crystal & symmetry & method & result \\
\hline
In1 Li2 Pt1 & F$\bar{4}$3m, cubic & r²SCAN & states at the Fermi level 0.34 per eV per atom \\
Ge2 N5 Nb2 & P6$_{3}$/mmc, hexagonal & r²SCAN & density 6.37 g/cm³; energy above competing phases 57 meV/atom; cohesive energy 5.61 eV/atom; states at Fermi level 0.23 per eV per atom \\
C1 Mg1 Zr2 & R$\bar{3}$m, rhombohedral & r²SCAN & quadrupole coupling size (Zr) 28.3 MHz; highest NQR line (Zr) 8.50 MHz; field gradient Vzz (C) 0.14 ×10²¹ V/m²; field gradient's asymmetry (C) 0.00 \\
Gd4 O12 Zr3 & P1, triclinic & r²SCAN & isochoric specific heat at 298 K 0.345 J/(g K) \\